DFT results

Task: estimate the PBEsol+DMFT at 600 K with a fixed double counting result for Fe8Co2Si [C2/m].
Answer: magnetic ions' share of the states at the poorer edge of the gap by DMFT, taken as 0 if there is no gap or a wide band sets it 0.00 % and mean lasting moment of the Fe atoms by DMFT 1.73 μB

Q: What does r2SCAN+DMFT at 600 K with a fixed double counting give for Pd9NiNb2 [I4/mmm] (double counting: fixed, bands: r2scan, kelvin: 600)?
A: The magnetic ions' share of the states at the poorer edge of the gap by DMFT, taken as 0 if there is no gap or a wide band sets it is 0.00 %.

Q: What does PBEsol+DMFT at 600 K give for alpha-CrSr2O4 (double counting: following, bands: pbesol, kelvin: 600)?
A: The magnetic ions' share of the states at the poorer edge of the gap by DMFT, taken as 0 if there is no gap or a wide band sets it is 0.00 %.

Task: estimate the r2SCAN+DMFT at 600 K with a fixed double counting result for Zn2Ti3O [P4132].
Answer: magnetic ions' share of the states at the poorer edge of the gap by DMFT, taken as 0 if there is no gap or a wide band sets it 0.00 %